r2SCAN meta-GGA run on trigonal V3S8 (P-3m1) finished: cell volume V (11 atoms) = 205.4 Å³
r2SCAN meta-GGA run on orthorhombic Nb5Cu (Cmmm) finished: cell volume = 204.1 Å³, number of atoms in the cell = 12
r2SCAN meta-GGA run on Mg4ZnSSeTe3 (Cm) finished: unit cell volume = 575.8 Å³, number of formula units Z = 2
DFT (PBEsol) run on orthorhombic Cs2MgSnSe2S2 (P21212) finished: volume of the unit cell (Z = 2) = 484.8 Å³
r2SCANh run on cubic Ca3In2Si3O12 (Ia-3d) finished: unit cell volume (160 atoms) = 1862 Å³, volume per atom = 11.64 Å³
r2SCAN meta-GGA run on TiPtGa (P63/mmc) finished: cell volume V (Z = 4) = 186.1 Å³, volume per atom = 15.51 Å³
DFT-LDA run on tetragonal MnRh2Sb finished: unit-cell volume = 116.2 Å³, number of atoms in the cell = 8
PBE+D3(BJ) run on 1T-HfS2 (P-3m1) finished: cell volume = 64.93 Å³, number of atoms in the cell = 3, volume per atom = 21.64 Å³
PET-OMat-S (machine-learned potential) run on tetragonal NbAu6Ni (P4/mmm) finished: conventional cell volume (8 atoms) = 137.1 Å³
r2SCAN meta-GGA run on rhombohedral Pb7STe6 (R-3m) finished: cell volume (hexagonal axes, 42 atoms) = 1410 Å³
r2SCAN meta-GGA run on orthorhombic Ca4SnSe2S3 (Cmcm) finished: cell volume V = 985.6 Å³, number of atoms in the cell = 40
HSE06 hybrid DFT run on tetragonal LaBiO2Cl2 (P4mm) finished: volume of the unit cell (Z = 1) = 114.8 Å³
DFT-LDA run on orthorhombic Li2Mo2O5(SeO3)2 (Pmn21) finished: cell volume V (204 atoms) = 2493 Å³, volume per atom = 12.22 Å³
DFT (PBEsol) run on rhombohedral In3GaSe6 (R3) finished: unit-cell volume (hexagonal axes) = 729.4 Å³, number of formula units Z = 3, volume per atom = 24.31 Å³
r2SCAN meta-GGA run on tetragonal Pd12Zn3In (P4/mmm) finished: volume of the conventional unit cell (Z = 1) = 238.2 Å³
DFT (PBEsol) run on tetragonal Ti3Fe4 (I4/mmm) (remark: doubtful) finished: cell volume = 178.5 Å³, number of formula units Z = 2